DFT results

- MgBe₂Te₃ in Cmc2₁: r²SCAN in-plane strain for the closest simple match to a 4H-SiC(0001) substrate 15.2 %